DFT-HSE06 gives rhombohedral SnCoFeTa<sub>2</sub>Sb (space group R3m) a theoretical energy gap of 1.66 eV.

r²SCAN+rVV10 gives monoclinic Sc<sub>3</sub>Te<sub>2</sub>Se<sub>2</sub> (space group C2/m) a second-order elastic constant C<sub>46</sub> of -0.4 GPa.

DFT-r2SCAN predicts that HfTi4Mo3 (space group R-3m) (remark: the magnetic order is undecided) has a largest local moment of 0.37 Bohr magnetons, a magnetization of 0.00 T, an unsigned degree of spin polarisation at E<sub>F</sub> of 0.00 % and a magnetic energy difference ΔE = E<sub>other</sub> − E<sub>FM</sub> (lowest-energy other order) of -1 meV per magnetic atom.

DFT-r2SCAN gives monoclinic InPd<sub>2</sub>Y<sub>4</sub>Ge<sub>4</sub> (space group C2/m) a R(450 nm) of 48 %, a R(550 nm) of 51 %, a R(633 nm) of 53 % and a R(650 nm) of 53 %.

DFT-r2SCAN predicts that hexagonal Mo<sub>3</sub>RbS<sub>3</sub> (space group P6<sub>3</sub>/m) has a Mo quadrupolar coupling constant C<sub>Q</sub> (absolute value) of 3.61 MHz, a highest nuclear quadrupole resonance frequency of molybdenum of 0.991 MHz, a V<sub>zz</sub>(S) of -2.88 ×10²¹ V/m², a S quadrupolar asymmetry parameter η<sub>Q</sub> of 0.11, a S quadrupolar coupling constant C<sub>Q</sub> (absolute value) of 4.84 MHz and a highest nuclear quadrupole resonance frequency of sulfur of 2.42 MHz.

DFT-r2SCAN gives Ni5SnB (space group P4/mmm) a CIELAB lightness L* of 82, a CIE 1976 a* coordinate of -2, a CIE 1976 b* coordinate of 3 and a colour coordinate C* (CIELAB) of 4.

r²SCAN+rVV10 gives La3SiBr3 (space group I4132) an interband part of Im ε(ω) at a photon energy of 3 eV of 4.9 and an interband part of Im ε(ω) at a photon energy of 5 eV of 3.5.

DFT-r2SCAN predicts that monoclinic Bi<sub>3</sub>Se<sub>5</sub>O<sub>14</sub>F (space group P2<sub>1</sub>) has a powder d<sub>eff</sub> of 1.26 pm/V, a maximum SHG coefficient d for parallel pump and harmonic polarizations of 1.63 pm/V and a nonlinear optical Miller delta δ<sub>M</sub> of 0.052 pm/V.

r²SCAN+rVV10 gives amorphous Ga30As21Se49 (remark: a learned potential made the glass; this method failed its lab check; its conductivities tend to be low) an Allen-Feldman thermal conductivity at 100 K of 0.180 W/mK, an Allen-Feldman thermal conductivity at 150 K of 0.198 W/mK, an Allen-Feldman thermal conductivity at 200 K of 0.205 W/mK, an Allen-Feldman thermal conductivity at 250 K of 0.209 W/mK, an Allen-Feldman thermal conductivity at 400 K of 0.214 W/mK and an Allen-Feldman thermal conductivity at 500 K of 0.215 W/mK.

DFT-r2SCAN gives monoclinic InBaLiO<sub>3</sub> (space group P2<sub>1</sub>/m) a m<sub>e</sub>* of 0.40 m₀.

r²SCAN+U gives MnGa4O8 (space group C2/m) a shear modulus of 79.5 GPa, a Young's modulus of 206 GPa, a Poisson's ratio of 0.29, a calculated density of 5.43 g/cc, a hydrostatic bulk modulus of 157 GPa and an A^U of 0.79.

r²SCAN with HSE06's shift predicts that melt-quenched amorphous Si<sub>26.8</sub>Al<sub>12.4</sub>B<sub>2.1</sub>O<sub>25.9</sub>N<sub>32.9</sub> (remark: a learned potential made the glass) has a theoretical band gap energy by the Tauc method of 5.086 eV and an optical constant n at 633 nm of 1.837.

r²SCAN, quasi-harmonic to first order predicts that orthorhombic Zn<sub>2</sub>SrO<sub>3</sub> (space group Cmc2<sub>1</sub>) has a r²SCAN orientation-averaged coefficient of linear thermal expansion at 300 K of 5.1 ×10⁻⁶ K⁻¹, a linear thermal expansivity α averaged from 300 K to 1000 K using the r2SCAN meta-GGA of 6.5 ×10⁻⁶ K⁻¹, a r2SCAN Grüneisen parameter γ at 300 K of 0.71, an α<sub>V</sub> B<sub>T</sub> (300 K, r²SCAN) of 1.71 MPa/K, a linear thermal expansion coefficient along the a axis at 300 K (r2SCAN) of 3.1 ×10⁻⁶ K⁻¹ and a coefficient of thermal expansion α<sub>b</sub> in the b direction at 300 K calculated with r2SCAN of -3.3 ×10⁻⁶ K⁻¹.

DFT-r2SCAN predicts that tetragonal RuAlO<sub>4</sub> (space group P-42<sub>1</sub>m) has a largest local moment of 1.41 Bohr magnetons, a magnetization of 0.00 T and a magnetic energy difference ΔE = E<sub>other</sub> − E<sub>FM</sub> (lowest-energy other order) of -139 meV per magnetic atom.

DFT-r2SCAN predicts that rhombohedral Rh<sub>4</sub>NiGe<sub>2</sub> (space group R-3m) has a largest local moment of 0.98 Bohr magnetons, a magnetization of 0.20 T, an unsigned degree of spin polarisation at E<sub>F</sub> of 11 % and a magnetic energy difference ΔE = E<sub>other</sub> − E<sub>FM</sub> (lowest-energy other order) of 17 meV per magnetic atom.

DFT-r2SCAN gives rhombohedral Rb2KAu3As2 (space group R-3m, No. 166) an E<sub>g</sub> (r2SCAN, no SOC) of 1.40 eV.